{"formula": "La2YScS6", "sg": "P2_1/c, no. 14", "case": "holes", "xc": "HSE06 with spin–orbit coupling", "Seebeck coefficient at 900 K (doping 1e+18 per cm³) [μV/K]": 636, "Seebeck coefficient at 900 K (doping 1e+19 per cm³) [μV/K]": 438, "Seebeck coefficient at 900 K (doping 1e+20 per cm³) [μV/K]": 251, "Seebeck coefficient at 900 K (doping 1e+21 per cm³) [μV/K]": 107}
{"formula": "YAuTe2", "sg": "Amm2, no. 38", "case": "negative charge carriers (e⁻)", "xc": "HSE06 with spin–orbit coupling", "Seebeck coefficient at 900 K (doping 1e+18 per cm³) [μV/K]": -3, "Seebeck coefficient at 900 K (doping 1e+19 per cm³) [μV/K]": -3, "Seebeck coefficient at 900 K (doping 1e+20 per cm³) [μV/K]": -3, "Seebeck coefficient at 900 K (doping 1e+21 per cm³) [μV/K]": -1}
{"formula": "ordered Mg0.5Zn0.5Te", "sg": "P-4m2, no. 115", "case": "holes", "xc": "r²SCAN with spin–orbit coupling", "Seebeck coefficient at 900 K (doping 1e+18 per cm³) [μV/K]": 660, "Seebeck coefficient at 900 K (doping 1e+19 per cm³) [μV/K]": 462, "Seebeck coefficient at 900 K (doping 1e+20 per cm³) [μV/K]": 270, "Seebeck coefficient at 900 K (doping 1e+21 per cm³) [μV/K]": 112}
{"formula": "YInS2", "sg": "R3m, no. 160", "case": "negative charge carriers (e⁻)", "xc": "HSE06 with spin–orbit coupling", "Seebeck coefficient at 900 K (doping 1e+18 per cm³) [μV/K]": -768, "Seebeck coefficient at 900 K (doping 1e+19 per cm³) [μV/K]": -571, "Seebeck coefficient at 900 K (doping 1e+20 per cm³) [μV/K]": -374, "Seebeck coefficient at 900 K (doping 1e+21 per cm³) [μV/K]": -186}